Pt₃Pd (I4/mmm, no. 139) | DFT (r2SCAN) | mean atomic volume: 15.2 Å3/atom
CdBe₄Te₅ (I-4m2, no. 119), at 300 kelvin | r2SCAN+rVV10 | intragrain lattice thermal conductivity along a for a grain size of 100 nm: 8.0 W m-1 K-1 | κ_L along b in a single 100 nm grain: 8.0 W m-1 K-1 | lattice thermal conductivity along the c axis within a single 100 nm grain: 1.8 W m-1 K-1
Li₃TcH₇ (P1, no. 1) | DFT (r2SCAN) | energy above hull (E_hull): 78 meV per atom | cohesive energy (E_coh): 2.74 eV/atom | calculated density: 2.38 g/cm3
BaLaV₂O₆ (P4/mmm, no. 123), double counting: following, bands: pbesol, kelvin: 600 | PBEsol+DMFT at 600 K | magnetic-ion character at the poorer band edge in DMFT, set to 0 if gapless or if a wide band determines the gap: 0.00 %
SrPt₂In₂ (I4/mmm, no. 139) | DFT (r2SCAN) | strontium 4d density of states at the Fermi energy per eV per strontium atom: 0.41 | platinum 5d density of states at the Fermi energy per eV per platinum atom: 0.32 | indium 5s density of states at the Fermi energy per eV per indium atom: 0.088 | indium 5p density of states at the Fermi energy per eV per indium atom: 0.48
4Hc-tantalum diselenide (P6₃mc, no. 186), substitutional germanium on the selenium site (site 2 of 4), 4.17% Ge-doped | r2SCAN+rVV10 | average DOS within approximately ±0.4 eV of the Fermi level: 0.628 states/eV per atom
HfNi9Al2 (P4/mmm) | DFT (r2SCAN) | volume-specific absorption cross-section σ_abs/V of a small sphere in H₂O (400–700 nm): 14 μm²/μm³ | volume-specific absorption cross-section σ_abs/V of a small sphere in H₂O (700–1350 nm): 2.7 μm²/μm³
monoclinic hafnium oxide, V_O-mediated S_O diffusion, q = +2 | DFT (r2SCAN) | migration barrier in the (1 0 0) plane: 2.46 eV | upper limit on E_mig for 3D diffusion: 2.64 eV
Ti3O5 (C2/m) | r2SCAN+U | net spin moment: 0.00 μB/atom
BaHg₄F₁₂ (Im-3m, no. 229) | DFT (r2SCAN) | DOS at the Fermi level: 0.29 per eV per atom
CsErZnTe₃ (Cmcm, no. 63) | r2SCAN+rVV10 | centroid of the Cs-projected phonon DOS: 55 cm-1 | centroid of the Er-projected phonon DOS: 91 cm-1 | centroid of the Zn-projected phonon DOS: 129 cm-1 | centroid of the Te-projected phonon DOS: 101 cm-1
Tl2ReCl6 (Fm-3m), O substituting for Cl, 1 in 24 | DFT (r2SCAN) (remark: not the ground state) | net spin magnetisation per cell: 9 μ_B | max. atomic spin moment m_s: 2.027 μ_B
Sr2P2S6 (P21/c), (100) surface, ending in S over S and Sr, from the bulk band edges | DFT (r2SCAN) | surface ionisation energy: 6.06 eV
Sc8Ni2Ir (C2/m) | DFT (r2SCAN) | DOS at the Fermi level: 0.77 per eV per atom
NaMnF₄ (P2₁/c, no. 14) | r2SCAN+U | CBM effective mass: 9.90 m0
amorphous In14Sb10Se76 | r2SCAN+rVV10 | mass density (ρ): 5.006 g/cm3 | avg. bond length: 2.598 angstrom | ΔE_f: -0.196 eV/atom
NiPt (Pmma, no. 51), under 6 GPa | PBEsol+DMFT | largest screened d-shell local moment in the paramagnetic phase: 0.348 μ_B | instantaneous d-shell moment (maximum over sites): 1.066 μ_B | quasiparticle mass enhancement: 1.650
Mg6AgSn (P4/mmm) | DFT (r2SCAN) | distance between the nearest magnesium and silver atoms: 3.04 angstrom | nearest-neighbour spacing d(Mg–Mg): 3.04 angstrom | distance between the nearest magnesium and tin atoms: 3.09 angstrom
Sr12Au5N2 (C2/m) | DFT (r2SCAN) | average QTAIM atomic volume of Sr: 25.3 Å³ | average QTAIM atomic volume of Au: 57.8 Å³ | average QTAIM atomic volume of N: 24.2 Å³
HgCdTe2 (P-4m2), interstitial P | r2SCAN+rVV10, against HSE06's band edges | E_C − E_D: 0.27 eV | trap depth of the deepest defect level, relative to the nearest band edge: 0.34 eV
CrSiTeO7 (P1) | r2SCAN+rVV10 | formation energy per atom: -1.96 eV/atom
IrCo2Ni2 (C2/m) | vdW-DF2 | formation energy per atom: 0.03 eV/atom
MnFe₂ (Cmcm, no. 63) | r2SCAN+DMFT at 600 K with a fixed double counting, paramagnetic, with an assumed rate for phonons | dc resistivity ρ at T = 600 K (DMFT): 90 uOhm cm | paramagnetic-state thermoelectric power at 600 K from dynamical mean-field theory: -2 μV K⁻¹
Ca4LaO(BO3)3 (Cm), F on O's site, site 2a at 0.17 0 0.08 | r2SCAN with HSE06 band edges | no. of unpaired electrons for defect charge +1: 0.00 | no. of unpaired electrons for defect charge 0: 1 | no. of unpaired electrons for defect charge -1: 0.00
PdV₄O₉ (P4/n, no. 85) | r2SCAN+U | calculated density: 4.94 g/cm3
Ba2CoZnN (P4/mmm) | PBEsol+DMFT | largest screened d-shell local moment in the paramagnetic phase: 0.647 μ_B | instantaneous d-shell moment (maximum over sites): 1.642 μ_B
Rb₃NbSeTe₃ (R3m, no. 160), biaxially strained by +2.4% in the (0001) plane | B1WC | calculated energy gap: 2.13 eV
Fd-3m MgAl₂O₄(100) on Fm-3m MgO(100) | r2SCAN+rVV10 with HSE06 band edges | ΔE_v (film relative to the substrate): -1.60 eV | ΔE_c (film relative to the substrate): -1.02 eV
VMnFeGa (P4₂22, no. 93) | SevenNet-0 (machine-learned potential) | G_VRH: 44.42 GPa | E_VRH: 123.1 GPa | Γ-point frequency of the computational cell's topmost phonon branch: 263.6 cm-1 | total energy with respect to the F-43m-ordered phase: -19.90 meV per atom | Hill-averaged Poisson ratio: 0.385 | v_L (polycrystal): 5.433 km/s
Ni3Cu4Zn (C2/m) | DFT (r2SCAN) | average QTAIM atomic volume of Ni: 11.4 Å³ | average QTAIM atomic volume of Cu: 11.1 Å³ | average QTAIM atomic volume of Zn: 10.8 Å³
TiCuAg (I4mm, no. 107) | DFT (PBEsol) | lowest Γ-point phonon frequency excluding acoustic modes (imaginary reported as negative): 171.7 cm-1
Sn₀.₁₁₉Ti₀.₈₈₁O₂ (P4₂/mnm, no. 136), configurationally random alloy | DFT (r2SCAN) | mixing enthalpy: 11.1 meV per atom | solid-solution interaction parameter W: 0.319 eV per shared site | calculated density: 4.59 g/cm3 | (V − V_Vegard)/V_Vegard: 0.4 %